- 1T-TiTe2 (space group P-3m1), sheet, 1 layer: r2SCAN+D3(BJ) cleaving energy 0.42 J/m^2
- rock-salt SnAs (space group Fm-3m), +1% uniaxial strain along [001]: SevenNet-0 (machine-learned potential) volume per atom 25.0 Å3/atom
- delafossite CuInO2 (space group No. 166): TPSS conduction-band effective mass 0.49 m_e
- Na11Ni5O16 (space group Cm): r2SCAN+U volume per atom 10.2 Å3/atom
- Sc3Se2Br5 (space group No. 12): rev-vdW-DF2 magnetic moment per atom 0.00 μB per atom
- La2IrSn (space group No. 139): r2SCAN+rVV10 magnetic moment per atom 0.00 μB per atom
- Na2LiBe2F7 (space group No. 113): HSE06 calculated band gap 9.30 eV
- MnAs2O6 (space group P-31m): spin-polarised G0W0@r2SCAN energy of the lowest unoccupied d state above the CBM (G0W0 from r2SCAN) 2.05 eV
- MgZrF6 (space group Fm-3m): r²SCAN density ρ 3.01 g/cc, energy above the convex hull of competing phases -2 meV per atom, atomization energy per atom 5.54 eV/atom
- KNi3HgS2 (space group No. 166): phonons alone in PBEsol, at 300 K 300 K mean free path of conduction electrons 24.5 nm
- Mn2NiBe3 (space group No. 194), transition: Néel: PBE force theorem, Monte Carlo Néel temperature T_N from force-theorem exchange parameters 996 K
- LiZnP (space group F-43m): optB88-vdW calculated band gap 1.35 eV; vs measured: band gap = 2.04 eV (direct)